At the r2SCAN+rVV10 level, C₁₆H₁₆ClNO₃ (P2₁, monoclinic) shows a mean C Bader volume of 9.8 Å³, a mean H Bader volume of 6.4 Å³, a mean O Bader volume of 13.2 Å³, a mean N Bader volume of 16.8 Å³ and a mean Cl Bader volume of 31.1 Å³.